Q: What does DFT-HSE06 give for LiZrRhPb [F-43m]?
A: The volume of the unit cell (Z = 4) is 273.7 Å³.

Q: What does DFT-PBE give for MgCu2-type LuAl<sub>2</sub>?
A: The unit cell volume is 465.3 Å³ and the number of atoms in the cell is 24.

Task: estimate the MACE-MPA-0 (machine-learned potential) result for V<sub>8</sub>Al [I4/mmm, #139].
Answer: unit cell volume 243.7 Å³ and number of formula units Z 2

Q: What does DFT (LDA) give for Sb2Se2S [R3m]?
A: The unit-cell volume (hexagonal axes) is 365.0 Å³ and the number of atoms in the cell is 15.

Task: estimate the DFT-r2SCAN result for K<sub>2</sub>CdSn [Cmcm, #63].
Answer: unit cell volume (16 atoms) 604.7 Å³

Q: What does SevenNet-0 (machine-learned potential) give for RbRuF<sub>6</sub> [R-3m, #166]?
A: The volume of the unit cell (hexagonal axes, 24 atoms) is 421.2 Å³.

Q: What does DFT-r2SCAN give for Ba<sub>3</sub>Ag<sub>3</sub>Cd<sub>2</sub> [Cmcm, #63]?
A: The volume of the unit cell (Z = 4) is 1019 Å³.

Q: What does DFT-HSE06 give for ordered HgSn<sub>0.5</sub>Ge<sub>0.5</sub>As<sub>2</sub> [I-42m, #121]?
A: The cell volume V (16 atoms) is 430.6 Å³.